Calculated properties

Compound & Method & Remark & Effective work function [eV] \\
\hline
ZrO2 with a crystalline Ir3Ru overlayer, interfacial oxygen 4.5 nm⁻² & r2SCAN meta-GGA & a learned potential made the glass; this method failed its lab check & 5.458 \\
ZrO2 with an Y3Ru overlayer & r2SCAN meta-GGA & a learned potential made the glass; this method failed a lab check: effective work function on HfO₂ & 3.518 \\
ZrO2 with a PtZr overlayer & r2SCAN meta-GGA & a learned potential made the glass; this method failed a lab check: effective work function on HfO₂ & 3.82 \\
Al2O3 with a crystalline HfN overlayer, interfacial oxygen 2 nm⁻² & r2SCAN meta-GGA & a learned potential made the glass; this method failed its lab check & 3.467 \\